Computed values

Task: estimate the DFT-PBEsol result for RbLiWO4 (I-4) (-1.2% uniaxial strain along [001]).
Answer: mean atomic volume 18.4 Å³/atom

Task: estimate the r²SCAN+D4 result for La6(NH2)2As5 (P21/c, #14).
Answer: mean atomic volume 22.1 Å³/atom

Q: What does HSE03 give for Ca4Cu8PbGeAs6 (I-42m, #121)?
A: The mean atomic volume is 18.5 Å³/atom.

Task: estimate the DFT-PBEsol result for ZnPbO3 (R-3, #148).
Answer: mean atomic volume 12.3 Å³/atom

Task: estimate the DFT-r2SCAN result for CuPt (Pmma, #51).
Answer: mean atomic volume 13.5 Å³/atom

Task: estimate the r²SCAN+rVV10 result for Tl2(HF2)F (Immm, #71).
Answer: mean atomic volume 18.0 Å³/atom

Q: What does DFT-PBEsol give for PdGe2 (Cmce) (+3% uniaxial strain along [001])?
A: The mean atomic volume is 17.3 Å³/atom.

Task: estimate the DFT-r2SCAN result for YFeC2 (Amm2, #38).
Answer: mean atomic volume 12.4 Å³/atom

Q: What does DFT-r2SCAN give for BaTa2O6 (Pbam, #55)?
A: The mean atomic volume is 13.9 Å³/atom.

Task: estimate the r²SCAN+rVV10 result for AgTaSb2Te6 (P-1).
Answer: mean atomic volume 29.2 Å³/atom

Q: What does DFT-r2SCAN give for La4CoNi (Pmc21, #26)?
A: The mean atomic volume is 26.9 Å³/atom.

Task: estimate the r²SCAN+rVV10 result for FeIn2Se3S (P21/c, #14).
Answer: mean atomic volume 24.2 Å³/atom